First-principles data

compound	symmetry	system	theory	result
H2 Mg1 O8 Se2	P2$_{1}$/c, monoclinic	at T = 300 K	r²SCAN	isochoric heat capacity 2.16 MJ/(m³ K)
N12 O1 P6 Zn4	I-43m, cubic	at T = 600 K	r²SCAN	isochoric heat capacity 3.09 MJ/(m³ K); cubic forces at classical thermal displacements percent of harmonic 15
BaB$_{2}$O$_{4}$ (BBO)	R-3c, rhombohedral	at T = 300 K	r²SCAN	isochoric heat capacity 1.77 MJ/(m³ K)
Ba1 Mo2 O16 P4	P2$_{1}$/c, monoclinic	at T = 300 K	r2SCAN+U	isochoric heat capacity 2.03 MJ/(m³ K)